We ran r²SCAN on lithium niobate-type zinc metagermanate (remark: signs depend on the cell's orientation) and found that its SHG coefficient d31 is 0.76 pm/V, its SHG coefficient d22 is 0.40 pm/V and its SHG coefficient d33 is -0.17 pm/V. When zinc iodate [P21] is calculated with r²SCAN (remark: signs depend on the cell's orientation), the SHG coefficient d22 is 7.67 pm/V, the SHG coefficient d23 is 7.38 pm/V, the SHG coefficient d16 is 6.32 pm/V and the SHG coefficient d14 is -0.06 pm/V.